Calculated properties

AlInO₃ in C2/m / MACE-MPA-0 (machine-learned potential) (remark: doubtful: the cell and its end members may not have kept one structure) / mixing enthalpy with respect to C2/m In₂O₃ and C2/m Al₂O₃: -9.199 meV atom⁻¹